Computed values

crystal & symmetry & functional & result \\
\hline
TaNb4N5 & I4/m & PET-MAD-S 1.6 (machine-learned potential) & volume of the unit cell 217.2 Å³; number of atoms in the cell 20 \\
ordered TaW0.25Mo0.75 & Fmmm & MACE-MPA-0 (machine-learned potential) & volume of the unit cell (64 atoms) 1084 Å³ \\
AuGaSe2 & I-42d & DFT-HSE06 & volume of the unit cell 392.5 Å³; number of atoms in the cell 16; volume per atom 24.53 Å³ \\
La2DyAg & I4/mmm & MACE-MPA-0 (machine-learned potential) & volume of the unit cell 490.7 Å³; number of formula units Z 4 \\